DFT results

We ran r2SCAN meta-GGA on tetragonal Ca2NiRh4Sb3 (P-4m2) and found that its ρ × λ (worst axis) is 25.4 ×10⁻¹⁶ Ω m² and its spin polarization of the current is 40 %.
When monoclinic Pt4GaSi3 (Pm) is calculated with r2SCAN meta-GGA, the ρ × λ (worst axis) is 24.1 ×10⁻¹⁶ Ω m².
When monoclinic Pt2AuBi8 (C2/m) is calculated with r2SCAN+rVV10, the ρ × λ (worst axis) is 21.3 ×10⁻¹⁶ Ω m².
We ran r2SCAN+rVV10 on LaCo (R-3m) and found that its ρ × λ (worst axis) is 60.2 ×10⁻¹⁶ Ω m² and its spin polarization of the current is 7 %.
We ran r2SCAN meta-GGA on tetragonal Mg2AgGa9 (P4/mmm) and found that its ρ × λ (worst axis) is 11.2 ×10⁻¹⁶ Ω m².
When tetragonal Y2IrSi2 (P4/mbm) is calculated with r2SCAN meta-GGA, the ρ × λ (worst axis) is 19.5 ×10⁻¹⁶ Ω m².
When Ta4MoFe3 (Pmmm) is calculated with r2SCAN meta-GGA, the ρ × λ (worst axis) is 16.8 ×10⁻¹⁶ Ω m².
We ran r2SCAN meta-GGA on orthorhombic Y2PtAgAl4 (Amm2) and found that its ρ × λ (worst axis) is 50.1 ×10⁻¹⁶ Ω m².
We ran r2SCAN meta-GGA on orthorhombic LaIr2Si4 (Pnma) and found that its ρ × λ (worst axis) is 93.4 ×10⁻¹⁶ Ω m².
When CoRh5Ga4 (P4/mmm) is calculated with r2SCAN meta-GGA, the ρ × λ (worst axis) is 43.5 ×10⁻¹⁶ Ω m².
When Ba4Au9In13 (P-6m2) is calculated with r2SCAN meta-GGA, the ρ × λ (worst axis) is 37.6 ×10⁻¹⁶ Ω m².
We ran r2SCAN meta-GGA on Ti4Ta2Nb2W (P-1) and found that its ρ × λ (worst axis) is 10.4 ×10⁻¹⁶ Ω m².
When LiPa5Se8 (I-4) is calculated with r2SCAN meta-GGA, the ρ × λ (worst axis) is 166 ×10⁻¹⁶ Ω m² and the spin polarization of the current is -14 %.
When orthorhombic LaMgCu (Pmma) is calculated with r2SCAN meta-GGA, the ρ × λ (worst axis) is 22.0 ×10⁻¹⁶ Ω m².
We ran r2SCAN meta-GGA on orthorhombic YRhSb (Pnma) and found that its ρ × λ (worst axis) is 32.0 ×10⁻¹⁶ Ω m².
When BaNiZn2Ga (P4/mmm) is calculated with r2SCAN meta-GGA, the ρ × λ (worst axis) is 22.3 ×10⁻¹⁶ Ω m² and the spin polarization of the current is 8 %.
When LaRh2Ir (R-3m) is calculated with r2SCAN meta-GGA, the ρ × λ (worst axis) is 16.8 ×10⁻¹⁶ Ω m².
We ran r2SCAN meta-GGA on rhombohedral Sc4CoNi2Cu (R-3m) and found that its ρ × λ (worst axis) is 47.3 ×10⁻¹⁶ Ω m².
When TiMnIr2 (P4/mmm) is calculated with r2SCAN meta-GGA, the ρ × λ (worst axis) is 23.0 ×10⁻¹⁶ Ω m².
When Mg8IrSn2 (Immm) is calculated with r2SCAN meta-GGA, the ρ × λ (worst axis) is 26.6 ×10⁻¹⁶ Ω m².
When tetragonal Hf3Ag2 (I4/mmm) is calculated with r2SCAN meta-GGA, the ρ × λ (worst axis) is 21.4 ×10⁻¹⁶ Ω m².
When monoclinic RuSnSb6 (C2/m) is calculated with r2SCAN+rVV10, the ρ × λ (worst axis) is 141 ×10⁻¹⁶ Ω m².
When orthorhombic Cs6AuH4 (Cmcm) is calculated with r2SCAN+rVV10, the ρ × λ (worst axis) is 155 ×10⁻¹⁶ Ω m².
We ran r2SCAN meta-GGA on tetragonal Hf2MnPd (P4/mmm) and found that its ρ × λ (worst axis) is 14.8 ×10⁻¹⁶ Ω m².
We ran r2SCAN meta-GGA on rhombohedral NaAgCl3 (R-3c) and found that its ρ × λ (worst axis) is 31.5 ×10⁻¹⁶ Ω m².
When monoclinic La3Y2Co2 (C2/m) is calculated with r2SCAN meta-GGA, the ρ × λ (worst axis) is 38.7 ×10⁻¹⁶ Ω m².
We ran r2SCAN meta-GGA on tetragonal HfCoGa5 (P4/mmm) and found that its ρ × λ (worst axis) is 30.9 ×10⁻¹⁶ Ω m².
When tetragonal RbCu4S3 (P4/mmm) is calculated with r2SCAN meta-GGA, the ρ × λ (worst axis) is 114 ×10⁻¹⁶ Ω m².
We ran r2SCAN meta-GGA on tetragonal Pd7Zn (I4/mmm) and found that its ρ × λ (worst axis) is 12.1 ×10⁻¹⁶ Ω m².
When La2Mg12In7 (P-3) is calculated with r2SCAN meta-GGA, the ρ × λ (worst axis) is 37.5 ×10⁻¹⁶ Ω m².
When monoclinic Ti4Cu3Ga2 (C2/m) is calculated with r2SCAN meta-GGA, the ρ × λ (worst axis) is 48.8 ×10⁻¹⁶ Ω m².
When ZrRh2Zn (P4/mmm) is calculated with r2SCAN meta-GGA, the ρ × λ (worst axis) is 30.8 ×10⁻¹⁶ Ω m².